SnF₄ (space group I4₁/a, #88), 300 K by DFT-r2SCAN -> phonon frequency below which 50% of the heat is carried 49 cm^-1, phonon frequency below which 90% of the heat is carried 176 cm^-1
C4H7NO2S (space group P212121) by r2SCAN+rVV10 -> stiffness coefficient c11 43.3 GPa, stiffness coefficient c12 13.5 GPa, stiffness coefficient c13 13.8 GPa, stiffness coefficient c22 23.7 GPa, stiffness coefficient c23 14.0 GPa, stiffness coefficient c33 33.6 GPa
(100)-oriented Cr₂As surface (space group P4/nmm, #129), t_film = 5.2 Å by MS0 (remark: doubtful: it includes the strain energy of another functional's geometry) -> specific surface energy 1.3 J m-2
(101̄7)-oriented Mg₂CaLi₂ON₂ surface (space group R3̄m, #166) by r2SCAN+rVV10 -> specific surface energy 1.2 J m-2
V₅FrTe₈ (space group C2/m, #12) by r2SCAN+rVV10 -> V 3d partial density of states at the Fermi level per eV per V atom 0.89, Te 5s partial density of states at the Fermi level per eV per Te atom 0.006, Te 5p partial density of states at the Fermi level per eV per Te atom 0.16
Ru2GaP (space group P21) by DFT-r2SCAN -> magnetic moment 0.0 μB per atom
Mo₂PuRbO₈ (space group P3̄m1, #164) by DFT-r2SCAN -> site-resolved magnetic moment (Pu) 4.33 μ_B
Ga₂Rh₃Fe (space group P4/mmm, #123) by DFT-r2SCAN -> imaginary dielectric function ε_2 (interband only) at 3 eV 18, imaginary dielectric function ε_2 (interband only) at 5 eV 5.8
Ta₂Se (space group P4/nmm, #129) by rev-vdW-DF2 -> D_calc 12.92 g/cm^3, energy relative to competing phases -10 meV per atom, DOS at the Fermi level 0.65 per eV per atom
Cr₃Te₄ (space group C2/m, #12) by r2SCAN+rVV10 -> root-mean-square displacement of Cr along one axis at 298 K 0.094 Å, root-mean-square displacement of Te along one axis at 298 K 0.092 Å
Ti₂SeS₂ (space group P1̄, #2) by r2SCAN+rVV10 -> volume per atom 18 Å³/atom
HgAu₂SiTe₄ (space group I4̄2m, #121) by DFT-HSE06 -> volume per atom 31 Å³/atom
Mn₂TlK₃Br₈ (space group P3̄m1, #164) by r2SCAN+U+rVV10 -> closest Mn–Br contact distance 2.43 Å, closest K–Br contact distance 3.09 Å, closest Tl–Br contact distance 3.12 Å
P6₃mc zinc oxide (101̄0) covered by P6₃/mmc niobium gallium carbide (0001) by r2SCAN+rVV10 -> shortest interfacial contact distance 2.04 Å, interface dipole (ID) 0.25 eV
TlNiSe (space group C2/m, #12) by DFT-r2SCAN -> near-Fermi-level density of states (DOS, window half-width ≈ 0.2 eV) 0.280 states/eV per atom
GaScNiO₄ (space group Imma, #74), 600 K by r2SCAN+U -> median MFP of heat-carrying phonons 77 nm, median phonon group velocity (heat-carrying modes) 3.9 km/s, κ-weighted median phonon relaxation time 17 ps
ZnCd₂SrF₈ (space group P1̄, #2) by DFT-r2SCAN -> formation energy -2.9 eV/atom
C₂BiO₃ (space group C2/m, #12), biaxially strained by -1.6% in the (100) plane by evGW@r2SCAN -> calculated band gap 4.6 eV
Mg₃Ca₃Sr (space group Cmmm, #65) by DFT-r2SCAN -> reflectivity at 450 nm 52 %, reflectivity at 550 nm 59 %, reflectivity at 633 nm 69 %, reflectivity at 650 nm 71 %
Sc7InO12 (space group Pm) by DFT (LDA) (remark: doubtful: it includes the strain energy of another functional's geometry) -> formation energy -3.6 eV/atom
C₂H₈CdCl₃N (space group P2₁/c, #14) by r2SCAN+rVV10 -> electron effective mass along [010] 0.76 m_e, electron effective mass m_e* at 17° to [101̄] 0.97 m_e, electron effective mass m_e* at 4° to [101] 1.3 m_e
RbTl2MoCl8 (space group P2/m) by r2SCAN+U+rVV10 -> magnetic moment 0.0 μB per atom
Cr₃Ba₂As₂O₂ (space group I4/mmm, #139) by DFT-r2SCAN -> closest Cr–O contact distance 2.04 Å, closest Cr–As contact distance 2.54 Å, closest Ba–O contact distance 2.75 Å
Nb₆Mg₃O₁₁ (space group P3̄m1, #164), 600 K by DFT-r2SCAN -> phonon frequency below which 50% of the heat is carried 80 cm^-1, phonon frequency below which 90% of the heat is carried 216 cm^-1
La₃N₂Br (space group P6₃/mmc, #194) by DFT-r2SCAN -> size of the Br NMR quadrupolar coupling C_Q 68.7 MHz, highest nuclear quadrupole resonance frequency of bromine 34.4 MHz
cubic ZnIn2S4 (space group Fd-3m), Sm on In's site, in the growth that favours it most by r2SCAN with HSE06 band edges -> formation energy at the VBM for charge state +2 1.38 eV, formation energy at the VBM for charge state 0 0.86 eV
Td-WTe₂, electrons in the conduction band by r2SCAN + spin-orbit coupling (remark: The undoped crystal's own electrons and holes change the coefficient by 10 μV/K or more up to 10²⁰ per cm³ at 300 K, up to 10²⁰ at 600 K and up to 10²¹ at 900 K, and the second set's often at heavier doping and lower temperature too. Those values hang on the overlap, and on giving electrons and holes the same relaxation time. r2SCAN can close a real gap. HSE06 gives these bands no gap) -> maximum S²σ/τ at room temperature 6.2 ×10¹⁰ W/(m K² s), maximum S²σ/τ at 600 K 15 ×10¹⁰ W/(m K² s), maximum S²σ/τ at 900 K 21 ×10¹⁰ W/(m K² s)
Rb3Ag2FeF9 (space group P-3m1) by r2SCAN+U -> site-resolved magnetic moment (Ag) -0.28 μ_B, site-resolved magnetic moment (Fe) 4.04 μ_B
K₁₁InP₄O₁₆ (space group P1, #1) by the Bethe-Salpeter equation (on r2SCAN's bands) -> E_b^BSE (lowest singlet exciton) 1.329 eV, singlet–triplet exchange splitting of the lowest exciton 1557.5 meV, oscillator strength f of the lowest-energy bright exciton, maximized over light polarization 3.2 per nm³, first bright exciton's total oscillator strength 1.07 per nm³, energy difference ΔE between the first non-dark singlet state and the lowest singlet state 0.000 meV, splitting between the lowest singlet and the lowest bright exciton 0.000 meV
HoIn3 (space group Pm-3m) by DFT-r2SCAN -> ħω_p 6.50 eV, rms band velocity at the Fermi level 9.02 ×10⁵ m/s, product of resistivity and mean free path 11.4 ×10⁻¹⁶ Ω m²
Ir₇Zr₃Si₄ (space group C2/m, #12) by DFT-r2SCAN -> ħω_p 2.87 eV, rms band velocity at the Fermi level 3.61 ×10⁵ m/s, product of resistivity and mean free path 23.4 ×10⁻¹⁶ Ω m², minimum plasma frequency 2.52 eV, plasma frequency along the direction where it is highest 3.29 eV, resistivity–mean free path product along the best axis 18.3 ×10⁻¹⁶ Ω m²
Zn₄SbPN₆ (space group Cm, #8) by DFT-r2SCAN -> hole effective mass (harmonic mean over directions) 0.863 m_e